{"compound": "monolayer InOBr stacked on monolayer HfSSe", "method": "r2SCAN+rVV10 with HSE06 band edges", "remark": "this method failed a lab check: barrier for holes", "valence band offset (HfSSe relative to InOBr) [eV]": 1.74}
{"compound": "monolayer PtTe2 stacked on monolayer WSeTe", "method": "r2SCAN+rVV10 with HSE06 band edges", "remark": "this method failed a lab check: barrier for holes", "valence band offset (WSeTe relative to PtTe2) [eV]": -0.215}
{"compound": "monolayer BN stacked on monolayer PdS2", "method": "r2SCAN+rVV10 with HSE06 band edges", "remark": "this method failed a lab check: barrier for holes", "valence band offset (PdS2 relative to BN) [eV]": 0.552}
{"compound": "monolayer phosphorene stacked on monolayer WSi2N4", "method": "r2SCAN+rVV10 with HSE06 band edges", "remark": "this method failed a lab check: barrier for holes", "valence band offset (WSi2N4 relative to phosphorene) [eV]": -0.318}
{"compound": "GaSe on GaGeTe", "method": "r2SCAN+rVV10 with HSE06 band edges", "remark": "this method failed a lab check: barrier for holes", "valence band offset (GaGeTe relative to GaSe) [eV]": 1.050}
{"compound": "monolayer ZrSeS stacked on monolayer MoSSe", "method": "r2SCAN+rVV10 with HSE06 band edges", "remark": "this method failed a lab check: barrier for holes", "valence band offset (MoSSe relative to ZrSeS) [eV]": 0.628}
{"compound": "monolayer WTeS stacked on monolayer PtTe2", "method": "r2SCAN+rVV10 with HSE06 band edges", "remark": "this method failed a lab check: barrier for holes", "valence band offset (PtTe2 relative to WTeS) [eV]": 1.35}
{"compound": "monolayer PdS2 stacked on monolayer MoSeTe", "method": "r2SCAN+rVV10 with HSE06 band edges", "remark": "this method failed a lab check: barrier for holes", "valence band offset (MoSeTe relative to PdS2) [eV]": 1.158}